DFT results

| Compound | Space group | Functional | Remark | Result |
|---|---|---|---|---|
| Rh2NbSn | I4/mmm, no. 139 | DFT-r2SCAN | - | volume of the unit cell 129.0 Å³; number of atoms in the cell 8 |
| EuMg2Sb2 | P-3m1, no. 164 | DFT-r2SCAN | - | cell volume V 147.6 Å³; number of formula units Z 1 |
| Ba2HfSe4 | I4/mmm, no. 139 | PET-OMAD-S+D3(BJ) (machine-learned potential) | - | unit cell volume (Z = 2) 408.1 Å³; volume per atom 29.15 Å³ |
| CaSr3S4 | P4/mmm | PET-OMat-S (machine-learned potential) | - | cell volume V 214.5 Å³; number of formula units Z 1 |
| Y2Fe14B | P42/mnm, no. 136 | DFT-HSE06 | - | cell volume V (68 atoms) 960.8 Å³ |
| monoclinic Ga2S3 | Cc | DFT-r2SCAN | - | unit cell volume (Z = 4) 437.8 Å³ |
| KCdLuH6 | P3m1, no. 156 | DFT-PBEsol | - | unit cell volume 95.49 Å³; number of formula units Z 1 |
| WTa3C4 | Amm2 | PET-OMAD-S (machine-learned potential) | - | volume of the unit cell 215.3 Å³; number of atoms in the cell 16; volume per atom 13.46 Å³ |
| Ga5NP3As | R3m, no. 160 | PET-OMAD-S+D3(BJ) (machine-learned potential) | - | unit cell volume (hexagonal axes) 547.8 Å³; number of formula units Z 3 |
| GaReNCl7 | Cm, no. 8 | rev-vdW-DF2 | - | cell volume (Z = 2) 518.2 Å³; volume per atom 25.91 Å³ |
| rock-salt PbTe | Fm-3m | PW91 | - | volume of the unit cell (8 atoms) 280.4 Å³; volume per atom 35.06 Å³ |
| PrIrCl | R-3m, no. 166 | r2SCAN+rVV10 | - | volume of the unit cell (hexagonal axes, Z = 6) 461.3 Å³; volume per atom 25.63 Å³ |
| MgCd2Te3 | I-4m2, no. 119 | PBE+D3 | - | conventional cell volume 408.0 Å³; number of formula units Z 2 |
| 2H-LiNbSe2 | P63/mmc, no. 194 | DFT-r2SCAN | - | cell volume 146.6 Å³; number of atoms in the cell 8 |
| TiCrH4 | P4/mmm, no. 123 | DFT-r2SCAN | - | volume of the unit cell 41.76 Å³; number of formula units Z 1; volume per atom 6.960 Å³ |
| Hf2Ti2CN3 | P3m1, no. 156 | DFT-PBEsol | - | volume of the unit cell 84.71 Å³; number of atoms in the cell 8 |
| UNi2 | P63/mmc | DFT-r2SCAN | - | conventional cell volume (12 atoms) 171.2 Å³; volume per atom 14.27 Å³ |
| SrPdAgIn | R3m, no. 160 | DFT-r2SCAN | - | unit cell volume (hexagonal axes) 302.3 Å³; number of atoms in the cell 12 |
| Al2NP | P3m1 | PET-OMat-S (machine-learned potential) | - | unit cell volume (Z = 1) 60.95 Å³ |
| GeSbSe3 | R3m, no. 160 | rVV10 | - | volume of the unit cell (hexagonal axes, 15 atoms) 390.3 Å³ |
| γ-Fe2SiO4 | Fd-3m | DFT-PBE | - | volume of the conventional unit cell 561.7 Å³; number of formula units Z 8 |
| Hf2GeTiO8 | P-42m, no. 111 | MACE-MPA-0 (machine-learned potential) | - | cell volume (Z = 1) 125.9 Å³ |
| Na | Im-3m | OFR2 | - | volume of the conventional unit cell (2 atoms) 71.24 Å³; volume per atom 35.62 Å³ |
| Y2Cu2MgS5 | Cmc21, no. 36 | r2SCAN+rVV10 | - | volume of the conventional unit cell 798.4 Å³; number of formula units Z 4 |
| Sc4ZrRh | C2/m, no. 12 | DFT-r2SCAN | - | unit cell volume (12 atoms) 260.9 Å³; volume per atom 21.74 Å³ |
| Ca3N2 | R-3c | PET-MAD-S 1.6 (machine-learned potential) | - | volume of the unit cell (hexagonal axes) 543.5 Å³; number of formula units Z 6; volume per atom 18.12 Å³ |
| K2AuAlAs2 | P42/m, no. 84 | DFT-r2SCAN | - | unit cell volume (Z = 2) 340.1 Å³ |
| AgZn2AlTe4 | I-42m | r2SCAN+rVV10 | - | volume of the conventional unit cell (Z = 2) 466.6 Å³; volume per atom 29.16 Å³ |
| TiTaCo6 | Fm-3m, no. 225 | DFT-PBEsol | - | unit cell volume 361.0 Å³; number of formula units Z 4 |
| Ge3SnC4 | Pm, no. 6 | GFN1-xTB (tight binding) | - | cell volume 109.2 Å³; number of formula units Z 1 |
| TiAl3-type Pd3In | I4/mmm, no. 139 | PET-OMat-S (machine-learned potential) | - | conventional cell volume (8 atoms) 131.6 Å³ |
| ZrPtSn | P-62m | SevenNet-0 (machine-learned potential) | doubtful: it relaxed to a cell whose proportions differ from the given one's by over 8% | volume of the conventional unit cell (Z = 3) 180.9 Å³; volume per atom 20.10 Å³ |